MnSc<sub>2</sub>Se<sub>2</sub>S<sub>2</sub> (#8) by the RPA on the spins' coupling (on r2SCAN+U's orbitals) => lead of parallel spins by the RPA -7 meV per magnetic atom